Simulation summary

At the HSEsol level, BaSr2Tc3O9 (#139) shows a total spin moment per formula unit of 0.00 μB. According to PBE, SrCa2Ni3O6 (#65) (remark: another spin order may be lower) has a total spin moment per formula unit of 1.26 μB. At the r2SCAN+rVV10 level, MgIn2Te4 (#31) shows a total spin moment per formula unit of 0.00 μB. At the PBE level, MnNi2CoB2 (#8) (remark: another spin order may be lower) shows a total spin moment per formula unit of 3.8 μB. At the r2SCAN level, Tl3Cu8Co2S8 (#139) shows a total spin moment per formula unit of 0.00 μB. According to r2SCAN+U, MgMnTi2O6 (#148) has a total spin moment per formula unit of 0.00 μB. According to HSE06, Pb8HfTi7O24 (Pm-3m) has a total spin moment per formula unit of 0.00 μB. At the PBE level, Y5Fe10Ir3 (#12) shows a total spin moment per formula unit of 21.69 μB.